Calculated properties

compound & space group & method & result \\
\hline
HfS$_{2}$Se$_{2}$Sn & #10 & PBE+D3(BJ) & unit cell volume (6 atoms) 142.9 Å³; volume per atom 23.81 Å³ \\
Sc$_{2}$SeTe & #156 & PBE+D3(BJ) & unit-cell volume 286.3 Å³; number of atoms in the cell 12 \\
AlLuO$_{3}$ & #74 & MACE-MPA-0 (machine-learned potential) & unit cell volume (Z = 4) 201.4 Å³ \\
AlB$_{2}$N$_{2}$P & #119 & MS2 & volume of the unit cell (12 atoms) 111.7 Å³; volume per atom 9.310 Å³ \\
ZrPdIn2 & P4/mmm & r2SCAN+D3(BJ) & unit cell volume (4 atoms) 77.26 Å³; volume per atom 19.32 Å³ \\
Al3PO7 & R3m & DFT (LDA) & unit cell volume (hexagonal axes, 33 atoms) 327.1 Å³ \\
As$_{3}$CuPd$_{4}$Sr$_{2}$ & #115 & DFT (r2SCAN) & volume of the unit cell (Z = 1) 194.1 Å³; volume per atom 19.41 Å³ \\
F$_{4}$NaNiRb & #107 & DFT-PBEsol & volume of the unit cell (14 atoms) 210.0 Å³ \\
ZrTaSi2 & R-3m & DFT-PBE & cell volume V (hexagonal axes, Z = 3) 219.4 Å³; volume per atom 18.28 Å³ \\
Ag$_{3}$Mg & #139 & PET-OMat-S (machine-learned potential) & cell volume V (Z = 2) 143.5 Å³; volume per atom 17.94 Å³ \\
Cu$_{5}$Pt$_{6}$Ti & #65 & DFT (r2SCAN) & volume of the unit cell (24 atoms) 329.3 Å³ \\
ZnCdSe2 & Cm & Stillinger-Weber (force field) & unit cell volume (16 atoms) 401.6 Å³; volume per atom 25.10 Å³ \\